Simulation summary

With r2SCAN+rVV10, we obtain for C6H16O4SSn (P-1, no. 2) a unit cell volume of 519.7 Å³ and a number of atoms in the cell of 56.
Calculations on La3LuO6 (P3m1, no. 156) with CHGNet 0.3.0 (machine-learned potential) yield a volume of the conventional unit cell of 156.9 Å³ and a number of formula units Z of 1.
With r2SCAN, we obtain for Ga7AlP8 (R3m) a cell volume (hexagonal axes) of 974.1 Å³, a number of formula units Z of 3 and a volume per atom of 20.29 Å³.
With r2SCAN, we obtain for ZrTiAs2 (P63mc) a volume of the unit cell of 151.0 Å³, a number of formula units Z of 2 and a volume per atom of 18.88 Å³.